DFT results

## triclinic C₂H₈ONI (space group P1̄)
r²SCAN+rVV10 results
one-dimensional r.m.s. amplitude of vibration of carbon atoms at 0 K: 0.076 Å
one-dimensional r.m.s. amplitude of vibration of hydrogen atoms at 0 K: 0.146 Å
one-dimensional r.m.s. amplitude of vibration of oxygen atoms at 0 K: 0.081 Å
one-dimensional r.m.s. amplitude of vibration of nitrogen atoms at 0 K: 0.077 Å
one-dimensional r.m.s. amplitude of vibration of iodine atoms at 0 K: 0.053 Å

## La3CuSiSe7 (space group P63)
r²SCAN+rVV10 results
one-dimensional r.m.s. amplitude of vibration of lanthanum atoms at 0 K: 0.037 Å
one-dimensional r.m.s. amplitude of vibration of copper atoms at 0 K: 0.052 Å
one-dimensional r.m.s. amplitude of vibration of silicon atoms at 0 K: 0.048 Å
one-dimensional r.m.s. amplitude of vibration of selenium atoms at 0 K: 0.043 Å

## Ca2NH (space group Fd-3m)
DFT (r2SCAN) results
one-dimensional r.m.s. amplitude of vibration of calcium atoms at 0 K: 0.048 Å
one-dimensional r.m.s. amplitude of vibration of nitrogen atoms at 0 K: 0.060 Å
one-dimensional r.m.s. amplitude of vibration of hydrogen atoms at 0 K: 0.162 Å

## orthorhombic YIrAl (space group Pnma)
DFT (r2SCAN) results
one-dimensional r.m.s. amplitude of vibration of yttrium atoms at 0 K: 0.039 Å
one-dimensional r.m.s. amplitude of vibration of iridium atoms at 0 K: 0.032 Å
one-dimensional r.m.s. amplitude of vibration of aluminum atoms at 0 K: 0.051 Å

## C12H12Ag2CoN8 (space group P-421c)
r²SCAN+rVV10 results
one-dimensional r.m.s. amplitude of vibration of silver atoms at 0 K: 0.048 Å
one-dimensional r.m.s. amplitude of vibration of cobalt atoms at 0 K: 0.045 Å
one-dimensional r.m.s. amplitude of vibration of carbon atoms at 0 K: 0.068 Å
one-dimensional r.m.s. amplitude of vibration of nitrogen atoms at 0 K: 0.065 Å
one-dimensional r.m.s. amplitude of vibration of hydrogen atoms at 0 K: 0.142 Å

## monoclinic Ca₂BiInO₆ (space group P2₁/c)
DFT (r2SCAN) results
one-dimensional r.m.s. amplitude of vibration of calcium atoms at 0 K: 0.049 Å
one-dimensional r.m.s. amplitude of vibration of bismuth atoms at 0 K: 0.026 Å
one-dimensional r.m.s. amplitude of vibration of indium atoms at 0 K: 0.032 Å
one-dimensional r.m.s. amplitude of vibration of oxygen atoms at 0 K: 0.060 Å

## orthorhombic W₂CoB₂ (space group Immm)
DFT (r2SCAN) results
one-dimensional r.m.s. amplitude of vibration of tungsten atoms at 0 K: 0.024 Å
one-dimensional r.m.s. amplitude of vibration of cobalt atoms at 0 K: 0.035 Å
one-dimensional r.m.s. amplitude of vibration of boron atoms at 0 K: 0.054 Å

## orthorhombic Mg₃MnTe₄ (space group Pmn2₁)
r²SCAN+rVV10 results
one-dimensional r.m.s. amplitude of vibration of magnesium atoms at 0 K: 0.064 Å
one-dimensional r.m.s. amplitude of vibration of manganese atoms at 0 K: 0.054 Å
one-dimensional r.m.s. amplitude of vibration of tellurium atoms at 0 K: 0.045 Å

## ZnMoN2 (space group P63mc)
DFT (r2SCAN) results
one-dimensional r.m.s. amplitude of vibration of zinc atoms at 0 K: 0.042 Å
one-dimensional r.m.s. amplitude of vibration of molybdenum atoms at 0 K: 0.027 Å
one-dimensional r.m.s. amplitude of vibration of nitrogen atoms at 0 K: 0.048 Å

## GeV4S8 (space group F-43m)
DFT (r2SCAN) results
one-dimensional r.m.s. amplitude of vibration of germanium atoms at 0 K: 0.038 Å
one-dimensional r.m.s. amplitude of vibration of vanadium atoms at 0 K: 0.043 Å
one-dimensional r.m.s. amplitude of vibration of sulfur atoms at 0 K: 0.048 Å

## tetragonal GaGeMoO₆ (space group P4₂nm)
r²SCAN+U results
one-dimensional r.m.s. amplitude of vibration of gallium atoms at 0 K: 0.035 Å
one-dimensional r.m.s. amplitude of vibration of germanium atoms at 0 K: 0.033 Å
one-dimensional r.m.s. amplitude of vibration of molybdenum atoms at 0 K: 0.030 Å
one-dimensional r.m.s. amplitude of vibration of oxygen atoms at 0 K: 0.051 Å

## tetragonal CrVAsO₆ (space group P4₂nm)
r²SCAN+U results
one-dimensional r.m.s. amplitude of vibration of chromium atoms at 0 K: 0.034 Å
one-dimensional r.m.s. amplitude of vibration of vanadium atoms at 0 K: 0.036 Å
one-dimensional r.m.s. amplitude of vibration of arsenic atoms at 0 K: 0.031 Å
one-dimensional r.m.s. amplitude of vibration of oxygen atoms at 0 K: 0.050 Å

## tetragonal EuFe₄Al₈ (space group I4/mmm)
DFT (r2SCAN) results
one-dimensional r.m.s. amplitude of vibration of europium atoms at 0 K: 0.033 Å
one-dimensional r.m.s. amplitude of vibration of iron atoms at 0 K: 0.040 Å
one-dimensional r.m.s. amplitude of vibration of aluminum atoms at 0 K: 0.051 Å

## rhombohedral ZnPdO₃ (space group R3̄)
DFT (r2SCAN) results
one-dimensional r.m.s. amplitude of vibration of zinc atoms at 0 K: 0.042 Å
one-dimensional r.m.s. amplitude of vibration of palladium atoms at 0 K: 0.029 Å
one-dimensional r.m.s. amplitude of vibration of oxygen atoms at 0 K: 0.052 Å

## TiCl3 (space group C2/c)
r²SCAN+U+rVV10 results
one-dimensional r.m.s. amplitude of vibration of titanium atoms at 0 K: 0.049 Å
one-dimensional r.m.s. amplitude of vibration of chlorine atoms at 0 K: 0.060 Å

## orthorhombic FeCo₂B (space group Pnma)
DFT (r2SCAN) results
one-dimensional r.m.s. amplitude of vibration of iron atoms at 0 K: 0.040 Å
one-dimensional r.m.s. amplitude of vibration of cobalt atoms at 0 K: 0.038 Å
one-dimensional r.m.s. amplitude of vibration of boron atoms at 0 K: 0.059 Å